Simulation summary

formula  space group  case  functional  remark  result
Ce2N2Se  P-3m1  -3% biaxial strain in the (0001) plane  HSE06  -  (0001) out-of-plane strain 2.386 %
NaNp2F9  Pnma  -  r2SCAN  -  calculated smallest valence-to-conduction band separation at the same k-point 1.42 eV; calculated SOC-corrected band gap 1.25 eV
MgAs2O6  P-31m, no. 162  -  r2SCAN  -  volume 9.9 Å^3/atom
Cu2CdSnTe2Se2  C2  -  r2SCAN+rVV10  -  volume 26.9 Å^3/atom
Cu2La2O2TeS  P4mm, no. 99  -  r2SCAN  -  static εr 20.9
AlTi2C MAX phase  -  -  phonons alone in PBEsol, at 300 K  -  electron MFP at 300 K 15.9 nm
RhMg2Ca6  Fm-3m, no. 225  -  r2SCAN  -  Bader volume averaged over Ca sites 21.1 Å^3; Bader volume averaged over Mg sites 63.8 Å^3; Bader volume averaged over Rh sites 47.6 Å^3
ordered Hg0.125Cd0.875Te  F-43m, no. 216  -  r2SCAN+SOC  The undoped crystal's own electrons and holes change the coefficient by 10 μV/K or more up to 10¹⁸ per cm³ at 900 K, and the second set's often at heavier doping and lower temperature too. Those values hang on the gap, and on giving electrons and holes the same relaxation time. r2SCAN usually makes a gap too narrow. HSE06 gives these bands a gap of 1.00 eV  S_undoped(600 K) -385 μV/K; S_undoped(900 K) -250 μV/K
GdCu  -  (110) film, about 12 Å thick, with Mg for the outermost Cu  PBEsol  -  average DOS within approximately ±0.2 eV of the Fermi level 1.180 states/eV per atom; degree of spin polarisation around EF 6.13 %; maximum spin magnetic moment on a single atom 7.160 μB
Y4PtSe2S  P2/m  -  r2SCAN  -  Y 4d orbital occupancy per atom 2.1; Y 4d-band center vs. EF (occupied states) -3.22 eV; Pt 5d orbital occupancy per atom 8.9; Pt 5d-band center vs. EF (occupied states) -3.74 eV; Se 4p orbital occupancy per atom 4.7; Se 4p-band center vs. EF (occupied states) -4.60 eV
Pt2MoSe4Te2  P-3m1, no. 164  -  rVV10  -  elastic stiffness constant C13 34.41 GPa; elastic stiffness constant C33 55.98 GPa; elastic stiffness constant C44 22.22 GPa; maximum spin magnetic moment on a single atom 2.073 μB; ν (Hill average) 0.291
C12H13ClN2O4  P21  -  r2SCAN+rVV10  -  C–Cl nearest-neighbor distance 1.75 Å
non-crystalline As19Ge16Se65  -  -  r2SCAN+rVV10  a learned potential made the glass  mass per unit volume 4.223 g/cm3; elastic modulus 14.279 GPa; average CN 2.513; avg. bond length 2.400 Å; energy of formation from the elements -0.123 eV/atom
(20-1)-oriented NO2 surface  P21/m, no. 11  -  r2SCAN+rVV10  -  specific surface energy 0.20 J m-2
LaAuBi  C2/m  -  r2SCAN+rVV10  -  calculated electronic band gap 0.00 eV
Cu2ScLaAs4  P4mm, no. 99  -  r2SCAN  -  free-carrier plasma frequency 5.01 eV; root-mean-square Fermi velocity 9.48 ×10⁵ m/s; bulk resistivity × electron mean free path 20.8 ×10⁻¹⁶ Ω m²; lowest free-carrier plasma energy 1.13 eV; ωp,max 6.09 eV; electrical resistivity times electron mean free path (ρ·λ) for transport along the best axis 14.2 ×10⁻¹⁶ Ω m²
non-crystalline B0.61Si0.23Y0.16O1.615  -  -  r2SCAN+rVV10  a learned potential made the glass  longitudinal sound speed cL 5.31 km/s; shear wave velocity 3.00 km/s
Ga2AuCa8  C2/m, no. 12  -  r2SCAN  -  ħω_p (intraband, unscreened) 1.78 eV; minimum Drude plasma frequency over polarization directions 1.49 eV; first (lowest) plasmon energy 10.49 eV; plasmonic quality factor −ε1/ε2 at 633 nm 0.48; solar absorptivity of the opaque material 42 %; daylight transmission at 10 nm thickness 37 %
pyrite-type OsSe2  -  -  HSE06  -  calculated electronic band gap 0.52 eV
BaMg2S3  Immm  -  r2SCAN  -  G 33.1 GPa; Young's modulus E 83.5 GPa; Poisson's ratio (μ) 0.26; crystal density 3.37 g/cm3; B 58.1 GPa; universal anisotropy index A^U 0.23
Co5LaP3  Cmcm, no. 63  -  r2SCAN  -  Bader volume averaged over La sites 19.5 Å^3; Bader volume averaged over Co sites 10.8 Å^3; Bader volume averaged over P sites 14.7 Å^3
GaSc3O  Pm-3m, no. 221  -  r2SCAN  -  crystal density 4.49 g/cm3; energy above the convex hull of competing phases -27 meV per atom; atomisation energy per atom 5.19 eV/atom; electronic density of states at the Fermi level N(EF) 0.58 per eV per atom
GaInCaO4  Cmcm, no. 63  -  HSE06  -  calculated electronic band gap 3.12 eV
elpasolite BiNaCs2F6  Fm-3m, no. 225  -  r2SCAN  -  G 19.5 GPa; Young's modulus E 49.8 GPa; Poisson's ratio (μ) 0.27; crystal density 5.30 g/cm3; B 36.8 GPa; universal anisotropy index A^U 0.05
zircon-type TaBO4  -  -  harmonic phonons in HSE06 (as a correction to r2SCAN's)  -  lowest zone-center optical phonon frequency (HSE06, imaginary shown as negative) 169 1/cm; ω_max(Γ) (HSE06, no LO-TO splitting) 1014 1/cm; minimum phonon frequency over cell-doubling q-points from HSE06 (negative values denote imaginary frequencies) 101 1/cm; HSE06 most negative phonon frequency (0 if no imaginary modes) 0 1/cm; highest phonon frequency calculated with HSE06 1191 1/cm; ⟨ωph⟩ (HSE06) 554 1/cm
Au2LaBa  Pmn21, no. 31  -  r2SCAN  -  volume-normalized absorption cross section of a small nanosphere in water (400–700 nm) 30 μm²/μm³; volume-normalized absorption cross section of a small nanosphere in water (700–1350 nm) 6.9 μm²/μm³
PdSr3  Pnma, no. 62  -  r2SCAN  -  density of states at the Fermi level 0.57 per eV per atom
Ni9Co2Fe  P4/mmm, no. 123  -  r2SCAN  -  ħω_p (intraband, unscreened) 6.79 eV; minimum Drude plasma frequency over polarization directions 6.56 eV; first (lowest) plasmon energy 11.50 eV; plasmonic quality factor −ε1/ε2 at 633 nm 0.47; solar absorptivity of the opaque material 29 %; daylight transmission at 10 nm thickness 17 %
ScFeBa2AsO3  P4/nmm, no. 129  -  r2SCAN  -  Sc–O nearest-neighbor distance 1.97 Å; Fe–As nearest-neighbor distance 2.47 Å; Ba–O nearest-neighbor distance 2.65 Å
AgSO4·H2O  P-1, no. 2  -  r2SCAN  -  effective mass mn* for electrons 28° away from the a axis 15 m0; electron effective mass m* along a direction tilted 29° from the reciprocal axis b* 43 m0; electron effective mass at 44° from the b axis 48 m0
ordered Mg0.5Zn0.5O  Pmc21, no. 26  -  r2SCAN  -  average second-order on-site IFC of Mg atoms 217 N/m; average second-order on-site IFC of Zn atoms 178 N/m; average second-order on-site IFC of O atoms 209 N/m
Zn3Cu2O5  I-4m2, no. 119  -  r2SCAN+U  -  K0 152 GPa